Simulation summary

DFT-HSE06 run on GaZn2O2N in #186, window: 150 450 finished: strongest Raman line between 150 and 450 cm⁻¹ in HSE06 = 250 cm⁻¹, scattering efficiency of the strongest Raman line between 150 and 450 cm⁻¹ in HSE06 = 13.7 10⁻⁹ per cm and steradian, scattering efficiency of all the Raman lines between 150 and 450 cm⁻¹, longitudinal ones aside, in HSE06 = 20.1 10⁻⁹ per cm and steradian, share of the strongest Raman line between 150 and 450 cm⁻¹ in the spectrum's area, in HSE06 = 12 %, highest vibration at Γ, without the longitudinal shift, in HSE06 = 638 cm⁻¹